Calculated properties

Within DFT (r2SCAN), NiAs-type rhodium monotelluride (RhTe) is found to have a Cv(50 K) of 21.4 J/(mol K), a Cv(100 K) of 38.6 J/(mol K), a Cv(200 K) of 46.6 J/(mol K), a Cv(298 K) of 48.4 J/(mol K), a Cv(600 K) of 49.6 J/(mol K) and a Cv(1000 K) of 49.8 J/(mol K).
Within r2SCAN, harmonic, LiTaO2 (P63/mmc) (element: Li) is found to have a r2SCAN first phonon gap ω_top/ω_bottom (no gap = 1) of 1, a r2SCAN zero-point vibrational energy of 70.1 meV per atom, a r2SCAN vibrational entropy at 298 K of 63.6 J/(mol K), a mean vibration frequency of lithium atoms with the r²SCAN meta-GGA of 340 cm⁻¹, a ⟨F⟩_Li (r²SCAN) of 50 N/m and a 1D u_rms(Li) at 0 K (r2SCAN) of 0.0868 Å.
Y₃CoIn₃Sn₂ (P-62m, #189) was studied in DFT (r2SCAN), where its convex hull distance ΔE_hull equals 24 meV per atom, its crystal binding energy relative to isolated atoms equals 4.01 eV per atom, its total density of states (TDOS) at EF equals 0.27 per eV per atom, its band value of the electronic specific heat coefficient equals 5.67 mJ/(mol K²), its density ρ equals 7.04 g cm⁻³ and its ΔHf (incl. SOC) equals -0.593 eV per atom.
Au3InGa2 (P21/m) was studied in DFT (r2SCAN), where its convex hull distance ΔE_hull equals 58 meV per atom, its crystal binding energy relative to isolated atoms equals 3.24 eV per atom, its total density of states (TDOS) at EF equals 0.31 per eV per atom, its band value of the electronic specific heat coefficient equals 4.38 mJ/(mol K²), its density ρ equals 11.82 g cm⁻³ and its ΔHf (incl. SOC) equals -0.192 eV per atom.
Within DFT (r2SCAN), Li2RuO4 (P4122) is found to have a convex hull distance ΔE_hull of 44 meV per atom, a crystal binding energy relative to isolated atoms of 4.49 eV per atom, a total density of states (TDOS) at EF of 0.18 per eV per atom, a band value of the electronic specific heat coefficient of 2.94 mJ/(mol K²) and a density ρ of 4.10 g cm⁻³.
Sc₆Pt₅In (Cmmm, #65) was studied in DFT (r2SCAN), where its convex hull distance ΔE_hull equals 40 meV per atom, its crystal binding energy relative to isolated atoms equals 5.75 eV per atom, its total density of states (TDOS) at EF equals 0.56 per eV per atom, its band value of the electronic specific heat coefficient equals 15.7 mJ/(mol K²), its density ρ equals 10.22 g cm⁻³ and its ΔHf (incl. SOC) equals -1.146 eV per atom.
MgAu5Ge (P4/mmm) was studied in DFT (r2SCAN), where its convex hull distance ΔE_hull equals 62 meV per atom, its crystal binding energy relative to isolated atoms equals 3.42 eV per atom, its total density of states (TDOS) at EF equals 0.33 per eV per atom, its band value of the electronic specific heat coefficient equals 5.53 mJ/(mol K²), its density ρ equals 14.11 g cm⁻³ and its ΔHf (incl. SOC) equals -0.182 eV per atom.
LaCeBe₂₆ (F432, #209) was studied in DFT (r2SCAN), where its convex hull distance ΔE_hull equals 0.0 meV per atom, its crystal binding energy relative to isolated atoms equals 3.96 eV per atom, its total density of states (TDOS) at EF equals 0.28 per eV per atom, its band value of the electronic specific heat coefficient equals 18.2 mJ/(mol K²) and its density ρ equals 3.07 g cm⁻³.
glassy GaS (atomic ratio Ga:S = 30:70) was studied in r2SCAN+rVV10 (remark: a learned potential made the glass), where its vibrational entropy S_vib at room temperature equals 3.67 k_B per atom and its phonon zero-point energy equals 41.8 meV per atom.
Within DFT (r2SCAN), Hf4CuC3 (P63/mmc) is found to have a convex hull distance ΔE_hull of 86 meV per atom, a crystal binding energy relative to isolated atoms of 7.33 eV per atom, a total density of states (TDOS) at EF of 0.39 per eV per atom, a band value of the electronic specific heat coefficient of 7.36 mJ/(mol K²), a density ρ of 12.13 g cm⁻³ and a ΔHf (incl. SOC) of -0.806 eV per atom.
Within PBEsol+DMFT, Co₃NiSe₄S₄ (C2/m, #12) is found to have a Sommerfeld coefficient γ of 18.28 mJ/(mol K²).
Within DFT (r2SCAN), Fe4NiIr5 (C2/m) is found to have a convex hull distance ΔE_hull of 62 meV per atom, a crystal binding energy relative to isolated atoms of 6.00 eV per atom, a total density of states (TDOS) at EF of 0.73 per eV per atom, a band value of the electronic specific heat coefficient of 17.1 mJ/(mol K²), a density ρ of 15.65 g cm⁻³ and a ΔHf (incl. SOC) of -0.111 eV per atom.
diiron nitride (Fe2N) (P-1, #2) was studied in DFT (r2SCAN), where its convex hull distance ΔE_hull equals 88 meV per atom, its crystal binding energy relative to isolated atoms equals 4.73 eV per atom, its total density of states (TDOS) at EF equals 0.47 per eV per atom, its band value of the electronic specific heat coefficient equals 3.33 mJ/(mol K²) and its density ρ equals 6.81 g cm⁻³. Measurements on Fe2N (phase not stated) find a density of 7.08 g/cm³ (X-ray density).
Within DFT (PBEsol), Ag2ZnSnS4 (I-42m) is found to have a lowest zone-centre optic mode frequency (negative when imaginary) of 44.60 cm⁻¹, a direction-averaged CLTE at room temperature of 4.103 ppm/°C, a heat-capacity-weighted average of the mode Grüneisen parameters at room temperature of 0.472, a heat capacity Cp at room temperature of 184.64 J/(mol K) and an absolute entropy at 298.15 K of 291.84 J/(mol K).
Ba₂Zn₃Ga₄Al (P-4m2, #115) was studied in DFT (r2SCAN), where its convex hull distance ΔE_hull equals 22 meV per atom, its crystal binding energy relative to isolated atoms equals 2.74 eV per atom, its total density of states (TDOS) at EF equals 0.34 per eV per atom, its band value of the electronic specific heat coefficient equals 8.0 mJ/(mol K²) and its density ρ equals 5.86 g cm⁻³.
Within r2SCAN+rVV10, amorphous Si85H8C7 at 2.114 g/cm³ (remark: a learned potential made the glass) is found to have a vibrational entropy S_vib at room temperature of 2.29 k_B per atom and a phonon zero-point energy of 75.7 meV per atom.